Simulation summary

According to isotropic Eliashberg theory in r²SCAN, Zr3CBi in Cmcm has a superconducting temperature by isotropic Eliashberg theory in r2SCAN of 0.3 K.

At the isotropic Eliashberg theory in r²SCAN level, Ti3Ga2N in P4132 shows a superconducting temperature by isotropic Eliashberg theory in r2SCAN of 0.5 K.